| Compound | Space group | System | Theory | Result |
|---|---|---|---|---|
| cesium thallium oxide CsTlO2 | R-3m | -0.75% (0001) biaxial strain | PBEsol | energy relative to the unstrained structure 1.272 meV per atom; direction-averaged in-plane stress σip (positive for tension) -1.323 GPa |
| Li3SbS4 | P-43m | +1% biaxial strain in the (001) plane, other dimensions held | MACE-MPA-0 (machine-learned potential) | energy relative to the unstrained structure 0.823 meV per atom; direction-averaged in-plane stress σip (positive for tension) 0.574 GPa |
| ceria (CeO2) | - | +1.5% (111) biaxial strain | PET-OMat-S+D3(BJ) (machine-learned potential) | energy relative to the unstrained structure 4.055 meV per atom; direction-averaged in-plane stress σip (positive for tension) 3.148 GPa |
| Fe5B2Si | I4/mcm | +0.8% [100] uniaxial strain | MACE-MPA-0 (machine-learned potential) | energy relative to the unstrained structure 0.448 meV per atom; σ_uniaxial (tensile > 0) 1.882 GPa |
| hafnium zirconium titanium oxide HfZr2TiO8 | I-42m | (001) in-plane biaxial strain of +2%, no out-of-plane cell relaxation | r²SCAN | energy relative to the unstrained structure 15.47 meV per atom; direction-averaged in-plane stress σip (positive for tension) 10.79 GPa |
| Sr2OPo | P4/nmm | +1.5% shear strain between [001] and [110] | mBEEF | energy relative to the unstrained structure 0.281 meV per atom; shearing stress (τ) 0.214 GPa |
| Bi3As5Te6 | Pm | (001) in-plane biaxial strain of +2%, no out-of-plane cell relaxation | N12 | energy relative to the unstrained structure 5.436 meV per atom; direction-averaged in-plane stress σip (positive for tension) 1.518 GPa |
| BaNiO2 | Cmcm | +2.4% biaxial strain in the (100) plane | MACE-MPA-0 (machine-learned potential) | energy relative to the unstrained structure 9.379 meV per atom; direction-averaged in-plane stress σip (positive for tension) 3.511 GPa |
| Co4Cu3 | I4/mmm | -1% uniaxial strain along [100] | MACE-MPA-0 (machine-learned potential) | energy relative to the unstrained structure 0.715 meV per atom; σ_uniaxial (tensile > 0) -2.049 GPa |
| barium metatantalate (BaTa2O6) | P-31m | +1.6% (0001) biaxial strain | PBEsol | energy relative to the unstrained structure 6.595 meV per atom; direction-averaged in-plane stress σip (positive for tension) 4.419 GPa |
| Ba2SrH3O3Br3 | R3 | +2% [11-20] uniaxial strain | optB88-vdW | energy relative to the unstrained structure 0.959 meV per atom; σ_uniaxial (tensile > 0) 0.727 GPa |
| Co-Cu-Al compound Co4CuAl5 | R-3m | +1% (0001) biaxial strain | EAM (force field) | energy relative to the unstrained structure 1.814 meV per atom; direction-averaged in-plane stress σip (positive for tension) 2.147 GPa |